Simulation summary

HfZn3Ga3 in R-3m was studied in HSE, where its bulk modulus equals 81 GPa.